{"formula": "Lu2Ru2O7", "sg": "Fd-3m", "xc": "r2SCAN", "mean free path above which phonons carry half of the heat at 300 K (Boltzmann transport, r²SCAN) [nm]": 42.7, "fractional four-phonon contribution to the inverse lifetime of heat-carrying phonons at 300 K from Boltzmann transport theory at the r2SCAN level [%]": 13.4}
{"formula": "Nb3N2", "sg": "R-3c, #167", "xc": "r2SCAN+rVV10", "mean free path above which phonons carry half of the heat at 300 K (Boltzmann transport, r²SCAN) [nm]": 112.8, "fractional four-phonon contribution to the inverse lifetime of heat-carrying phonons at 300 K from Boltzmann transport theory at the r2SCAN level [%]": 10.7}